DFT results

r2SCAN run on Zn2AuPt in Pmm2 finished: density of electronic states at εF = 0.25 per eV per atom
r2SCAN run on Ca2PtP in Amm2 finished: density of electronic states at εF = 0.60 per eV per atom
r2SCAN run on Sn2CuMgBa in I-4m2 finished: density of electronic states at εF = 0.27 per eV per atom
r2SCAN run on GaNi9Sb2 in P4/mmm finished: density of electronic states at εF = 0.38 per eV per atom
r2SCAN run on GaInZrSc in P4mm finished: density of electronic states at εF = 0.70 per eV per atom
r²SCAN+rVV10 run on Y4TeSe3 in Pm-3m finished: density of electronic states at εF = 0.52 per eV per atom
r2SCAN run on Pt3La4Si in Pmm2 finished: density of electronic states at εF = 0.65 per eV per atom
r2SCAN run on La8GaSn2 in C2/m finished: density of electronic states at εF = 1.01 per eV per atom
r2SCAN run on FeTiP in P2_1/m finished: density of electronic states at εF = 0.49 per eV per atom
r2SCAN run on FeMnSb in Pnma finished: density of electronic states at εF = 0.32 per eV per atom
r2SCAN run on V5Ge3B in P6_3/mcm finished: density of electronic states at εF = 0.46 per eV per atom
r2SCAN run on trizinc diantimonide in P-42_1m finished: density of electronic states at εF = 0.048 per eV per atom